Within PET-OMat-S (machine-learned potential), Ag<sub>2</sub>CuSn (P2<sub>1</sub>/m) is found to have a unit cell volume of 143.0 Å³ and a number of atoms in the cell of 8. Ni<sub>3</sub>P<sub>2</sub>W (P2<sub>1</sub>/m) was studied in r²SCAN, where its unit cell volume equals 140.8 Å³ and its number of formula units Z equals 2. Within LDA, C<sub>3</sub>Ge<sub>2</sub>Pb<sub>5</sub> (Imm2) is found to have a unit cell volume (20 atoms) of 426.1 Å³ and a volume per atom of 21.30 Å³. Mg<sub>4</sub>Mn<sub>2</sub>O<sub>8</sub>Ti (I4/mmm) was studied in HSE06, where its unit cell volume (30 atoms) equals 315.0 Å³. GaV (Cmcm) was studied in r²SCAN, where its unit cell volume equals 111.3 Å³ and its number of atoms in the cell equals 8. Within r²SCAN, Cr2AlC (R3m) is found to have a unit cell volume (hexagonal axes) of 131.0 Å³ and a number of atoms in the cell of 12. Within LDA, ordered In<sub>0.5</sub>GaAl<sub>0.5</sub>O<sub>3</sub> (R3) is found to have a unit cell volume (hexagonal axes, 30 atoms) of 296.2 Å³ and a volume per atom of 9.874 Å³. Within revPBE+D3, CRe<sub>2</sub> (P6<sub>3</sub>/mmc) is found to have a unit cell volume of 68.22 Å³, a number of formula units Z of 2 and a volume per atom of 11.37 Å³. MgPd<sub>2</sub>Pt (P4/mmm) was studied in r²SCAN, where its unit cell volume equals 60.72 Å³ and its number of formula units Z equals 1. Ba2SeTe (P4/nmm) was studied in HSE06, where its unit cell volume equals 371.2 Å³, its number of formula units Z equals 2 and its volume per atom equals 46.40 Å³. Ca2Ga7Al (P-4m2) was studied in r²SCAN, where its unit cell volume equals 198.2 Å³ and its number of atoms in the cell equals 10. Al<sub>3</sub>BGaP<sub>5</sub> (R3m) was studied in PET-MAD-S 1.6 (machine-learned potential), where its unit cell volume (hexagonal axes, 30 atoms) equals 562.1 Å³. Within PBEsol, CoRu (Pm-3m) is found to have a unit cell volume (Z = 1) of 23.97 Å³. HfW2CN2 (P-3m1) was studied in MACE-MPA-0 (machine-learned potential), where its unit cell volume equals 65.31 Å³, its number of formula units Z equals 1 and its volume per atom equals 10.89 Å³. Within PBE, C<sub>4</sub>Ge<sub>2</sub>Si<sub>3</sub>Sn<sub>3</sub> (P3m1) is found to have a unit cell volume of 201.0 Å³ and a number of formula units Z of 1. Within r2SCAN+U, MoO<sub>6</sub>W (Pc) is found to have a unit cell volume of 215.7 Å³ and a number of formula units Z of 2.